First-principles data

YSb (space group Pm-3m) (on the lattice of LaSb) was studied in HSEsol, where its density of states N(E) averaged over approximately EF ± 0.2 eV equals 0.458 states/eV per atom. Within HSE06+D3(BJ), 1T-PtSe2 (+1% [11-20] uniaxial strain, lateral dimensions fixed) is found to have a density of states N(E) averaged over approximately EF ± 0.2 eV of 0.066 states/eV per atom.